First-principles data

| crystal | symmetry | method | remark | result |
|---|---|---|---|---|
| GaAl31Ge16Te16 | P2, No. 3 | HSEsol | - | net magnetic moment 0.00 μB per formula unit |
| Mg2Ga2O5 | C2, No. 5 | DFT-r2SCAN | - | magnetic moment 0.00 μB/formula unit |
| Co4Be2SiB | I4/mmm | DFT-r2SCAN | - | magnetic moment per formula unit 0.00 μB |
| Fe6Ga2Al | P-3m1, No. 164 | DFT-r2SCAN | - | magnetic moment 14.90 μB per formula unit |
| LiAlTiO4 | Pnma, No. 62 | r2SCANh | - | net magnetic moment 0.00 μB per formula unit |
| RbNa2CoO3 | Pmmn | PBE+U | - | net moment 0.00 μB/formula unit |
| CaNi4O6 | Cmcm, No. 63 | DFT-r2SCAN | other calculations of this phase find no net moment | total spin moment 6.00 μB/formula unit |
| V48Ga15BC16 | Fmm2 | DFT-r2SCAN | - | magnetic moment 0.00 μB/formula unit |
| NpFe2 | Fd-3m | MS-B86bl | doubtful | magnetic moment 0.06 μB per formula unit |
| Zr5Ge3 | P63/mcm | DFT-r2SCAN | - | total spin moment per formula unit 0.00 μB |
| Al5C3N | P63/mmc, No. 194 | DFT-HSE06 | - | magnetic moment 0.00 μB/formula unit |
| GeWO4 | Pnna, No. 52 | DFT-r2SCAN | - | net moment 0.00 μB/formula unit |
| Be2AlPN4 | Pc, No. 7 | DFT-HSE06 | - | net moment per formula unit 0.00 μB |
| Fe3CoPt4Ni4 | Pmm2, No. 25 | DFT-PBE | another spin order may be lower | magnetic moment 15.05 μB/formula unit |
| Hg2SnSe4 | Pc, No. 7 | r2SCAN+rVV10 | - | net magnetic moment 0.00 μB/formula unit |
| La2Ni5H8 | P31m, No. 157 | DFT-r2SCAN | - | magnetic moment per formula unit 0.00 μB |
| L12 MnPt3 | Pm-3m | PW91 | - | magnetic moment 4.32 μB per formula unit |
| AgBe16Sn15As32 | P-4 | DFT-r2SCAN | - | total magnetic moment 0.00 μB/formula unit |
| dhcp iron monohydride | - | DFT-r2SCAN | - | magnetic moment 2.6 μB/formula unit |
| Cd4MnTe5 | I-4, No. 82 | r2SCAN+rVV10 | - | total magnetic moment 0.00 μB per formula unit |
| potassium nitrate phase II | - | DFT-r2SCAN | - | total magnetic moment 0.00 μB per formula unit |
| MoVS2Se2 | P-6m2, No. 187 | r2SCAN+D3(BJ) | - | net magnetic moment 0.97 μB/formula unit |
| CaLaPd2Sb | Imm2 | DFT-r2SCAN | - | magnetic moment per formula unit 0.00 μB |
| BaFe2S3 | Cmcm | DFT-PBEsol | - | total magnetic moment 0.00 μB per formula unit |